We ran r²SCAN+D3(BJ) on C16H15 (space group P-1, #2) (P = 1 GPa) and found that its volume is 8.1 Å³ per atom.

When Y2GeS (space group I41/amd, #141) is calculated with r²SCAN, the interband ε2 (3 eV) is 8.6 and the interband ε2 (5 eV) is 7.6.

When Fe2RbTe3 (space group Cmcm, #63) is calculated with r²SCAN, the density is 4.88 g/cm³, the energy above competing phases is -22 meV/atom and the cohesive energy is 3.32 eV/atom.

We ran PBEsol+DMFT on Ru2Rh2Co (space group R3m) and found that its largest lasting moment of a d shell in the paramagnet is 0.691 μB, its largest instantaneous moment of a d shell is 1.628 μB and its mass enhancement of the quasiparticles is 1.528.